Q: What does DFT (r2SCAN) give for BaAl(BO3)F2 (barium aluminum borate difluoride) [P-62c, No. 190] (300 K)?
A: The Λ_median of heat-carrying phonons is 15 nm, the median v_g of heat-carrying phonons is 2.6 km s⁻¹ and the median relaxation time τ of the heat carriers is 5.9 ps.

Task: estimate the r2SCAN+rVV10 result for Ba2CuAsO [P21/m] (at 300 K).
Answer: Λ_median of heat-carrying phonons 27 nm, median v_g of heat-carrying phonons 2.0 km s⁻¹ and median relaxation time τ of the heat carriers 11 ps

Task: estimate the r2SCAN+rVV10 result for Sn2S3 (ditin trisulfide) [P2_1/m, No. 11] (300 K).
Answer: Λ_median of heat-carrying phonons 23 nm, median v_g of heat-carrying phonons 2.0 km s⁻¹ and median relaxation time τ of the heat carriers 12 ps

Q: What does DFT (r2SCAN) give for MnCr2Se2S2 [F-43m, No. 216] (300 K)?
A: The Λ_median of heat-carrying phonons is 160 nm, the median v_g of heat-carrying phonons is 2.6 km s⁻¹ and the median relaxation time τ of the heat carriers is 44 ps.

Task: estimate the DFT (r2SCAN) result for Cs2Al2Sb2O7 [P-3m1, No. 164] (300 K).
Answer: Λ_median of heat-carrying phonons 21 nm, median v_g of heat-carrying phonons 2.1 km s⁻¹ and median relaxation time τ of the heat carriers 11 ps

Task: estimate the r2SCAN+rVV10 result for h-BN [P63/mmc] (at 300 K).
Answer: Λ_median of heat-carrying phonons 98 nm, median v_g of heat-carrying phonons 11 km s⁻¹ and median relaxation time τ of the heat carriers 7.5 ps

Q: What does r2SCAN+rVV10 give for Cu2MgSiTe4 [I-42m, No. 121] (600 K)?
A: The Λ_median of heat-carrying phonons is 57 nm, the median v_g of heat-carrying phonons is 1.9 km s⁻¹ and the median relaxation time τ of the heat carriers is 26 ps.

Q: What does r2SCAN+U give for monoclinic bismuth chromite (600 K)?
A: The Λ_median of heat-carrying phonons is 13 nm, the median v_g of heat-carrying phonons is 2.5 km s⁻¹ and the median relaxation time τ of the heat carriers is 5.7 ps.